First-principles data

crystal & space group & functional & remark & result \\
\hline
Y2NiZn & P21/m & mBEEF & doubtful: it includes the strain energy of another functional's geometry & ΔE_f -0.40 eV/atom \\
C16H17IN2O3 & P-1 & r²SCAN+rVV10 & - & 2p orbital population per C atom (occupied states) 2.7; band center ε_2p − E_VBM of occupied C states -4.73 eV; 1s orbital population per H atom (occupied states) 0.7; band center ε_1s − E_VBM of occupied H states -5.34 eV; 2p orbital population per O atom (occupied states) 4.7; band center ε_2p − E_VBM of occupied O states -3.53 eV \\
Pu2AsCl2 & P-3m1, #164 & r²SCAN+rVV10 & - & density of states at the Fermi level with spin-orbit coupling 1.30 per eV per atom \\
Pb2HgSn2S5 & R-3m & r²SCANh+SOC & - & theoretical min. direct gap 0.592 eV \\